We ran r²SCAN+rVV10 with HSE06 band edges on substitutional arsenic on the selenium site (As_Se) in CuP2Se in Pbca (in the growth that favours it most) and found that its ΔHf (EF = E_VBM + Eg/2) is 1.04 eV.
We ran r²SCAN with HSE06 band edges on substitutional bismuth on the lead site (Bi_Pb) in Pb4ZrTi3O12 in I4mm (in the growth that favours it most) (remark: further charges may be stable) and found that its ΔHf (EF = E_VBM + Eg/2) is -0.06 eV.